When Co3As (Cmcm) is calculated with r2SCAN, the permittivity at 633 nm (ε1) is -7.4 and the permittivity at 633 nm (ε2) is 23. We ran PBEsol on Hg₂Al₁₀NbTaTi₂ (Pmm2, No. 25) (far pair) and found that its density of states within about 0.4 eV of the Fermi level is 0.494 states/eV per atom and its interaction energy of the pair (negative for attraction) is -0.753 eV. We ran r2SCAN on Ta12W (R-3m) and found that its nearest neighbours (Ta–Ta) is 2.55 Å and its nearest neighbours (Ta–W) is 2.67 Å. We ran r2SCAN+rVV10 with HSE06 band edges on iodine substituting for selenium (ISe) in RbBSe₃ (P2₁/c, No. 14) (site 4e at 0.04 0.69 0.86, in the growth that favours it most) and found that its formation energy with Fermi level in mid gap is 1.78 eV. We ran r2SCAN with HSE06 band edges on antimony substituting for germanium (SbGe) in CaGeB₂O₆ (R3̄, No. 148) and found that its emission width at 300 K (hole capture at charge -1) is 0.83 eV. When ZrWO2N2 (P21) is calculated with r2SCAN, the magnetic moment is 0.00 μB per atom. When C16H12F3NO2 (P-1) is calculated with HSE06, the calculated least direct gap is 2.45 eV and the calculated band gap with spin-orbit coupling is 2.45 eV. We ran r2SCAN on CdGePSb (P1) (P1 order with 58% unlike pairs) and found that its formation energy is -0.04 eV per atom.